Calculations on orthorhombic InGa3N4 (indium gallium nitride) [Pmc21] with HSE06 hybrid DFT (remark: with a line 94% as strong at 533 cm⁻¹) yield a position of the strongest Raman peak above 50 cm⁻¹ (HSE06) of 508 cm-1.